Calculated properties

Pb2S2SnTe in Immm, orthorhombic
functional: PET-OMat-S (machine-learned potential)
unit-cell volume: 347.8 Å³
number of formula units Z: 2

Cd12Ge17B8O58 in P-4
functional: LAK
cell volume V (Z = 1): 1084 Å³

CGe4Pb in P3m1, trigonal
functional: SCAN
unit-cell volume: 121.9 Å³
number of atoms in the cell: 6
volume per atom: 20.32 Å³

NiAs-type IrSb
functional: LAK
volume of the unit cell (Z = 2): 80.82 Å³

Ga2Se3 in R-3c, rhombohedral
functional: r2SCAN
unit cell volume (hexagonal axes): 646.5 Å³
number of atoms in the cell: 30
volume per atom: 21.55 Å³

Br5ClRb2Zr in I4mm, tetragonal
functional: PBEsol
cell volume V: 586.5 Å³
number of atoms in the cell: 18
volume per atom: 32.58 Å³

ZnCo4O5 in I-4m2
functional: r²SCAN+U
unit cell volume: 237.2 Å³
number of atoms in the cell: 20

AlGa5NSb5 in Cm, monoclinic
functional: SevenNet-0 (machine-learned potential)
unit cell volume (Z = 2): 653.0 Å³